Simulation summary

hexagonal In3P2As (space group #186)
functional: r²SCAN
wavenumber of the lowest-lying optical phonon at the Brillouin zone centre (negative if imaginary): 31.08 cm-1
average lattice thermal conductivity at 300 K: 34.62 W/m·K
basal-plane (⊥ c) lattice thermal conductivity at T = 300 K: 37.35 W/m·K
lattice contribution to the c-axis thermal conductivity at 300 K: 29.16 W/m·K
lattice thermal conductivity (κxx + κyy + κzz)/3 at 300 K with one isotope per element: 34.72 W/m·K

tetragonal intermetallic NbRh (space group #123)
functional: BEEF-vdW
wavenumber of the lowest-lying optical phonon at the Brillouin zone centre (negative if imaginary): 150.5 cm-1

trigonal Ta2Nb3CN4 (space group #156)
functional: MACE-MPA-0 (machine-learned potential)
wavenumber of the lowest-lying optical phonon at the Brillouin zone centre (negative if imaginary): 67.93 cm-1

HfMoSn2S8 (space group C2/m), -0.75% biaxial strain in the (010) plane
functional: GGA-PBEsol
wavenumber of the lowest-lying optical phonon at the Brillouin zone centre (negative if imaginary): -57.01 cm-1